Calculations on Zr4BN3 [Pm-3m, No. 221] with isotropic Eliashberg theory in r2SCAN yield a T_c (iso. Eliashberg, r2SCAN) of 5.3 K.
Calculations on the ZnCdSe (Zn fraction 0.375)/Zn0.5625Cd0.3125Mg0.125S0.3125Se0.6875 heterojunction, pseudomorphic on InP(001) with HSE06+SOC yield a conduction band offset (Zn0.5625Cd0.3125Mg0.125S0.3125Se0.6875 relative to Zn0.375Cd0.625Se) of 0.320 eV, a valence band offset (Zn0.375Cd0.625Se relative to Zn0.5625Cd0.3125Mg0.125S0.3125Se0.6875) of 0.175 eV, a calculated band gap of Zn0.375Cd0.625Se of 1.62 eV and a calculated band gap of Zn0.5625Cd0.3125Mg0.125S0.3125Se0.6875 of 2.11 eV.
With r2SCAN+rVV10, we obtain for CuCd2GaTe4 [I-42m] (at 300 K) a lattice contribution to the thermal conductivity of 4.3 W m-1 K-1, a phonon thermal conductivity of the isotopically pure crystal of 4.3 W m-1 K-1, a phonon thermal conductivity for a grain size of 100 nm of 2.3 W m-1 K-1, a phonon thermal diffusivity D_ph of 3.3 mm²/s, a constant-volume volumetric heat capacity ρc_v of 1.31 MJ/(m³ K) and a mode-heat-capacity-weighted average anharmonic linewidth as a percentage of frequency of 1.8.
Calculations on a neutral Nb vacancy (VNb) in Ta-Nb-Sn compound TaNbSn [I4mm, No. 107] (27-atom host supercell) with DFT (PBEsol) yield a density of states N(E) averaged over approximately E_F ± 0.4 eV of 0.587 states/eV per atom.
Calculations on BaAl2SiS6 [P1, No. 1] with r2SCAN meta-GGA yield a vibrational free energy F_vib at T = 50 K of 49 meV per atom, a vibrational free energy F_vib at T = 100 K of 45 meV per atom, a vibrational free energy F_vib at T = 200 K of 30 meV per atom, a vibrational free energy F_vib at T = 298 K of 7 meV per atom, a vibrational free energy F_vib at T = 600 K of -105 meV per atom and a vibrational free energy F_vib at T = 1000 K of -312 meV per atom.
Calculations on Na6UO6 [R-3] with r2SCAN meta-GGA yield a hole effective mass m_h* in the (001) plane of 6.9 m0 and a hole effective mass along c of 4.5 m0.
With DFT-LDA, we obtain for SrMgSe2 (strontium magnesium selenide) [R-3m, No. 166] (+1% isotropic strain within the (0001) plane) a calculated band gap of 2.06 eV.
Calculations on NiB2O4 (nickel(II) metaborate) [C2/c, No. 15] with r2SCAN+U yield a single-crystal elastic constant C44 of 168 GPa, a single-crystal elastic constant C55 of 115 GPa, a single-crystal elastic constant C66 of 104 GPa, a single-crystal elastic constant C15 of -9.3 GPa, a single-crystal elastic constant C25 of -21.8 GPa and a single-crystal elastic constant C35 of -45.7 GPa.